Simulation summary

Crystal; Space group; Method; Result
IrZn4; I4/m; r²SCAN; "interband ε2 at 3 eV 15; interband ε2 at 5 eV 8.9"
ZnNi2Se3; No. 164; r²SCAN; "interband ε2 at 0.5 eV 57; interband ε2 at 0.75 eV 32; interband ε2 at 1 eV 22; interband ε2 at 1.25 eV 21; interband ε2 at 1.5 eV 27; interband ε2 at 2 eV 23"
Pd7SnGe2; No. 139; r²SCAN; "interband ε2 at 0.5 eV 78; interband ε2 at 0.75 eV 33; interband ε2 at 1 eV 21; interband ε2 at 1.25 eV 24; interband ε2 at 1.5 eV 22; interband ε2 at 2 eV 19"
Hf7B6CN2; No. 65; r²SCAN; "interband ε2 at 3 eV 13; interband ε2 at 5 eV 7.2"